Formula & Space group & Theory & Result \\
\hline
orthorhombic O$_{6}$RuY$_{2}$ & Pbca, orthorhombic & DFT-r2SCAN & unit cell volume 911.5 Å³; number of formula units Z 8 \\
hexagonal Ag$_{2}$Bi$_{3}$Pd & P6$_{3}$/mcm, hexagonal & DFT-r2SCAN & cell volume (12 atoms) 297.4 Å³ \\
monoclinic Fe$_{2}$O$_{7}$Ti$_{2}$ & Cm, monoclinic & r²SCAN+U & cell volume V 600.6 Å³; number of formula units Z 4 \\
hexagonal BaRh$_{2}$Sn & P6$_{3}$/mmc, hexagonal & DFT-PBEsol & unit-cell volume (8 atoms) 196.5 Å³; volume per atom 24.56 Å³ \\